First-principles data

| Formula | Symmetry | Functional | Remark | Magnetic moment per formula unit [μB] |
|---|---|---|---|---|
| orthorhombic polytetrafluoroethylene | Pnma | r2SCAN+rVV10 | - | 0.00 |
| hexagonal plutonium trihydride | P6_3/mmc | LDA+U | other calculations of this phase find no net moment | 5.00 |